crystal; symmetry; case; theory; remark; result
monoclinic Ba2MnI6; P21/c; -; r²SCAN+U+rVV10; -; "EFG tensor eigenvalue Vzz for Ba -3.54 ×10²¹ V/m²; Ba-site field-gradient asymmetry parameter 0.67; magnitude of the Ba quadrupole coupling constant 20.2 MHz; max. NQR freq. (Ba) 10.8 MHz; EFG tensor eigenvalue Vzz for Mn -2.12 ×10²¹ V/m²; Mn-site field-gradient asymmetry parameter 0.95"
tetragonal Ti2CuAl; P4/mmm; -; EAM (force field); doubtful: it relaxed to a cell whose proportions differ from the given one's by over 8%; lowest Γ-point phonon frequency excluding acoustic modes (imaginary reported as negative) 152.7 cm⁻¹
tetragonal Ti4TaCo5; P4/mmm; -; DFT (r2SCAN); -; "shortest Ti–Co distance 2.59 Å; shortest Ta–Co distance 2.65 Å"
monoclinic Sr6P2NBr3; C2/m; -; hybrid DFT (HSE06); -; "calculated direct band gap 2.42 eV; calculated band gap in the presence of spin-orbit coupling 2.35 eV"
Ir2P(100) (Fm-3m) grown on BaNbO3(100) (Pm-3m); -; -; r²SCAN+rVV10; -; "work of separation per unit area 4.49 J/m2; shortest distance across the interface 2.18 Å; contact potential difference V_CPD 2.86 eV"
tetragonal Ca2RhPt4Ge3; P-4m2; -; DFT (r2SCAN); -; "imaginary part of the interband dielectric function at 0.5 eV 104; imaginary part of the interband dielectric function at 0.75 eV 44; imaginary part of the interband dielectric function at 1 eV 33; imaginary part of the interband dielectric function at 1.25 eV 25; imaginary part of the interband dielectric function at 1.5 eV 26; imaginary part of the interband dielectric function at 2 eV 17"
triclinic In5GaAl3As9; P1; two dopants in close proximity; PET-OMAD-S (machine-learned potential); -; binding energy Eb of the defect pair (negative for attraction) -0.001 eV
SrCa(O2)2; C2; -; DFT (r2SCAN); -; "C11 151 GPa; C12 68.2 GPa; C13 74.4 GPa; C22 121 GPa; C23 48.2 GPa; C33 136 GPa"
rhombohedral Mg2MnCr3S8; R-3m; -; DFT (r2SCAN); -; "number of 3d electrons per manganese atom in filled states 5.2; barycentre of the filled part of the Mn 3d band referenced to the Fermi energy -3.71 eV; number of 3d electrons per chromium atom in filled states 4.6; barycentre of the filled part of the Cr 3d band referenced to the Fermi energy -2.85 eV; number of 3p electrons per sulfur atom in filled states 4.9; barycentre of the filled part of the S 3p band referenced to the Fermi energy -3.57 eV"
rhombohedral MgPt6Ga8; R-3; -; DFT (r2SCAN); -; "Drude plasma frequency 4.96 eV; √⟨v_F²⟩ 8.55 ×10⁵ m/s; product of electrical resistivity ρ and carrier mean free path λ 18.1 ×10⁻¹⁶ Ω m²; ħω_p,min 4.35 eV; highest plasma frequency ωp in any direction 5.24 eV; ρλ product along the best axis 16.7 ×10⁻¹⁶ Ω m²"
ScV2O4; I41/amd; -; r²SCAN with spin–orbit coupling; -; "local orbital moment on V for spin quantisation along the c axis -0.014 μ_B; orbital moment μL of V for spins parallel to the a axis -0.033 μ_B"
V3Ni4Pt4; Immm; -; DFT (r2SCAN); -; total spin magnetization with SOC 1.36 μB per formula unit